Simulation summary

tetragonal Ti4CuGa5 [P4/m]
functional: DFT (r2SCAN)
perceptual lightness L*: 76
a* coordinate in CIELAB color space: 1
color parameter b*: 2
colour coordinate C* (CIELAB): 2

trigonal CaMg3Al8 [P3m1]
functional: DFT (r2SCAN)
Drude plasma frequency: 5.33 eV
square root of the mean-square Fermi velocity: 7.62 ×10⁵ m/s
figure of merit ρ_0λ: 14.0 ×10⁻¹⁶ Ω m²
minimum plasma frequency: 4.62 eV
maximum plasma frequency: 5.65 eV
ρλ along the most favorable axis: 12.6 ×10⁻¹⁶ Ω m²

monoclinic Ag2HgSiS3Te [Cm], -1% biaxial strain in the (010) plane
functional: hybrid DFT (HSE06)
calculated smallest direct gap: 1.434 eV
energy relative to the unstrained structure: 1.475 meV/atom
average in-plane stress (tensile positive): -0.892 GPa

orthorhombic LaBi2F11 [Ibam]
functional: DFT (r2SCAN)
D(E_F): 0.079 per eV per atom

triclinic C6H8N10O10 [P-1], +0.5% biaxial strain in the (001) plane
functional: r2SCAN+D4
calculated smallest direct gap: 2.745 eV

α-alumina [R-3c], defect pair of a C atom occupying an O lattice site and a C atom occupying an O lattice site
functional: hybrid DFT (HSE06)
remark: a level of C_O–C_O may be missing
total magnetisation (charge state +2): 0 μ_B
total magnetisation (charge state +1): 1 μ_B
total magnetisation (charge state 0): 2 μ_B
total magnetisation (charge state -1): 1 μ_B
total magnetisation (charge state -2): 0 μ_B

KMgBi [P4/nmm]
functional: r2SCAN+rVV10
effective mass of electrons: 0.11 m₀

CsLiBeBr4 [P21/m]
functional: r2SCAN+rVV10
effective mass of electrons: 0.35 m₀